First-principles data

r2SCAN meta-GGA predicts that D022 Pd3V in I4/mmm has a width of hyperbolic range of 0.00 eV and a mean interband ε2 from 800 to 2500 nm of 62.